DFT results

[r2SCAN meta-GGA] NpSi3 (Pm-3m): cell volume (Z = 1) = 64.72 Å³, volume per atom = 16.18 Å³
[r2SCAN meta-GGA] ScCr2Co (Cm): cell volume = 364.1 Å³, number of atoms in the cell = 24
[SevenNet-0 (machine-learned potential)] LiNbO3-type MgO₃Ti: cell volume (hexagonal axes) = 316.5 Å³, number of formula units Z = 6
[PET-OMAD-S (machine-learned potential)] Na2BrI (R-3m): cell volume (hexagonal axes, 12 atoms) = 353.6 Å³, volume per atom = 29.46 Å³
[r2SCAN meta-GGA] Hf2MoAl (Fm-3m): cell volume = 296.2 Å³, number of formula units Z = 4
[DFT (PBE)] TiTaAg2 (P2/m): cell volume (Z = 1) = 70.17 Å³
[PET-OMATPES (a learned potential that was trained on r²SCAN), at its own relaxed structure and not DFT's] zvyagintsevite (PbPd₃): cell volume (4 atoms) = 67.80 Å³
[PET-OMat-S (machine-learned potential)] HfZrC2 (R-3m): cell volume (hexagonal axes, 12 atoms) = 153.5 Å³
[PBE+D3(BJ)] PtSSe₃Zr (P3m1): cell volume = 131.0 Å³, number of formula units Z = 1, volume per atom = 21.84 Å³
[r²SCAN+D3(BJ)] Ba₂BrInO₃ (P4/nmm): cell volume = 278.8 Å³, number of atoms in the cell = 14, volume per atom = 19.91 Å³
[DFT (PBEsol)] C₂HfNb (R3̄m): cell volume (hexagonal axes, 12 atoms) = 138.6 Å³
[DFT (PBEsol)] MgCdZn3Te5 (R3m): cell volume (hexagonal axes) = 905.5 Å³, number of atoms in the cell = 30
[MS2] I₆Pb₅S₂ (C2/m): cell volume = 946.9 Å³, number of formula units Z = 2
[r2SCAN meta-GGA] I₅Li₂Rb₃ (Immm): cell volume (20 atoms) = 776.8 Å³
[DFT (PBEsol)] AgNi₆Sb (P6̄m2): cell volume = 97.24 Å³, number of formula units Z = 1
[r2SCAN meta-GGA] MgS₅Zn₄ (I4̄m2): cell volume = 403.2 Å³, number of atoms in the cell = 20
[PET-OMat-S (machine-learned potential)] Y3Ag2Al (P-3m1): cell volume = 144.9 Å³, number of formula units Z = 1
[r²SCANh] MgP₄ (P2₁/c): cell volume = 196.5 Å³, number of atoms in the cell = 10, volume per atom = 19.65 Å³
[r2SCAN meta-GGA] Ba₂CaSr₂ (Immm): cell volume = 568.1 Å³, number of formula units Z = 2
[MACE-MPA-0 (machine-learned potential)] InGa4As2P3 (R3m): cell volume (hexagonal axes) = 694.2 Å³, number of atoms in the cell = 30, volume per atom = 23.14 Å³
[PET-OMat-S (machine-learned potential)] Au2InSn7 (P1): cell volume = 263.0 Å³, number of atoms in the cell = 10
[DFT-LDA] Bi₅HgSr₈ (I4̄): cell volume (28 atoms) = 968.5 Å³
[MS1] Fr₂I₆KY (Fm3̄m): cell volume = 2121 Å³, number of formula units Z = 4, volume per atom = 53.02 Å³
[r²SCAN+U] O₆Sc₃W (Ibca): cell volume = 965.6 Å³, number of atoms in the cell = 80
[DFT (PBE)] Na₂Se (I4/mmm): cell volume = 160.4 Å³, number of formula units Z = 2, volume per atom = 26.73 Å³
[HSE06 hybrid DFT] Al₉HfNbTa (Fmm2): cell volume (Z = 4) = 775.8 Å³
[r²SCAN+rVV10] hexagonal Li₃P: cell volume (8 atoms) = 115.7 Å³
[PBE0] CdHg₄Se₂Te₃ (R3m): cell volume (hexagonal axes) = 985.4 Å³, number of formula units Z = 3
[vdW-DF-cx] 1T-S₂Ta: cell volume = 56.22 Å³, number of atoms in the cell = 3
[r²SCAN+rVV10] LaNbO₄ (Pnma): cell volume (Z = 4) = 330.5 Å³
[DFT (PBEsol)] BiIn₂PdSn (P3m1): cell volume (Z = 1) = 127.4 Å³
[mBEEF] Hg₂SSe (Cmmm): cell volume = 468.7 Å³, number of atoms in the cell = 16